Computed values

HSE06 hybrid DFT predicts that Al2 Ga2 Mn3 O12 Y1 (C2/m) (remark: not the ground state) has a volume of the unit cell of 381.6 Å³ and a number of atoms in the cell of 40.
DFT (PBEsol) predicts that Ag8 Al4 La1 (I4/mcm) has a volume of the unit cell (52 atoms) of 959.4 Å³ and a volume per atom of 18.45 Å³.
r2SCAN meta-GGA gives Ba1 Pb1 Te2 (Fd-3m) a volume of the unit cell of 2524 Å³, a number of formula units Z of 16 and a volume per atom of 39.44 Å³.
MACE-MPA-0 (machine-learned potential) predicts that Li2 N2 Sn1 (P-3m1) has a volume of the unit cell of 51.76 Å³, a number of formula units Z of 1 and a volume per atom of 10.35 Å³.
SevenNet-l3i5 (machine-learned potential) predicts that Cd2GeTe4 (I-4) has a volume of the unit cell (Z = 2) of 486.0 Å³.
DFT (PBEsol) predicts that Ru2 Ta1 Ti1 (P4/mmm) has a volume of the unit cell of 59.02 Å³ and a number of atoms in the cell of 4.
r2SCAN meta-GGA predicts that Ba4OTe3 (P4/nmm) has a volume of the unit cell (16 atoms) of 614.7 Å³.
BEEF-vdW gives Co6 Ni1 Si2 Ta2 (P3m1) a volume of the unit cell (Z = 1) of 135.8 Å³.
r2SCAN+rVV10 gives Al1 Co1 Ru1 (Cmcm) a volume of the unit cell (Z = 4) of 153.6 Å³ and a volume per atom of 12.80 Å³.
DFT (PBE) predicts that O4 Si1 Sn1 (C2221) has a volume of the unit cell of 418.7 Å³ and a number of formula units Z of 4.
r2SCAN meta-GGA predicts that Hf3HgB5 (P-3m1) has a volume of the unit cell of 211.5 Å³ and a number of atoms in the cell of 18.
PET-OMAD-S (machine-learned potential) gives In5 Sn3 (P4/mmm) (remark: doubtful: it relaxed to a cell whose proportions differ from the given one's by over 8%) a volume of the unit cell (Z = 1) of 207.5 Å³.